Simulation summary

CaCuScTe2Se (No. 63) by HSE06 + SOC → undoped conductivity over relaxation time (a, 600 K) 0.0014 ×10¹⁸ per Ω m s, undoped conductivity over relaxation time (a, 900 K) 0.041 ×10¹⁸ per Ω m s, undoped conductivity over relaxation time (b, 600 K) 0.00072 ×10¹⁸ per Ω m s, undoped conductivity over relaxation time (b, 900 K) 0.021 ×10¹⁸ per Ω m s, undoped conductivity over relaxation time (c, 600 K) 0.00054 ×10¹⁸ per Ω m s, undoped conductivity over relaxation time (c, 900 K) 0.014 ×10¹⁸ per Ω m s
URh2Si2 (I4/mmm) by r²SCAN → field gradient Vzz (Rh) -3.49 ×10²¹ V/m², field gradient's asymmetry (Rh) 0.00, field gradient Vzz (Si) 1.14 ×10²¹ V/m², field gradient's asymmetry (Si) 0.00